First-principles data

* Ba4S3O in No. 12: PET-MAD-S 1.6 (machine-learned potential) VRH shear modulus G 17.45 GPa, Hill-averaged Young's modulus 46.39 GPa, isotropic Poisson ratio (VRH) 0.329, polycrystalline longitudinal sound velocity 3.826 km/s, isotropic aggregate V_S 1.930 km/s, Debye temperature from elastic constants 209.0 K